Calculated properties

[r2SCAN+rVV10] BaAgCuAlSe4 (I-4): total spin moment per formula unit = 0.00 μB
[r2SCAN+U] Fe2In2O7 (Fd-3m): total spin moment per formula unit = 8.00 μB
[DFT-r2SCAN] Sr3Fe4O12 (R3m): total spin moment per formula unit = 0.00 μB
[DFT-r2SCAN] LiMnB4 (P6/mmm) (remark: the magnetic order is undecided): total spin moment per formula unit = 0.00 μB
[DFT-r2SCAN] Ir5Ge (C2/m): total spin moment per formula unit = 0.00 μB
[DFT-PBEsol] SrCo2P2 (I4/mmm) (remark: the magnetic order is undecided): total spin moment per formula unit = 0.70 μB
[DFT-PBEsol] FePd2Be3 (P4/mmm) (remark: the magnetic order is undecided): total spin moment per formula unit = 0.00 μB
[DFT-HSE06] Ga8Al7SbAs16 (I-42m): total spin moment per formula unit = 0.00 μB